With r2SCAN meta-GGA, we obtain for monoclinic Li2PtO3 (lithium platinate) in C2/m, no. 12 a vibrational entropy (50 K) of 4.8 J/(mol K), a vibrational entropy (100 K) of 21.0 J/(mol K), a vibrational entropy (200 K) of 63.6 J/(mol K), a vibrational entropy (298 K) of 104.4 J/(mol K), a vibrational entropy (600 K) of 193.8 J/(mol K) and a vibrational entropy (1000 K) of 267.0 J/(mol K). With r2SCAN+U, we obtain for orthorhombic ScMoO4 in Pbcn, no. 60 a vibrational entropy (50 K) of 3.6 J/(mol K), a vibrational entropy (100 K) of 19.8 J/(mol K), a vibrational entropy (200 K) of 63.6 J/(mol K), a vibrational entropy (298 K) of 103.8 J/(mol K), a vibrational entropy (600 K) of 193.2 J/(mol K) and a vibrational entropy (1000 K) of 265.8 J/(mol K).